DFT results

* stannous sulfate (SnSO₄) (#62): r²SCAN+rVV10 rms displacement along one axis at 0 K (Sn) 0.045 Å, rms displacement along one axis at 0 K (S) 0.046 Å, rms displacement along one axis at 0 K (O) 0.068 Å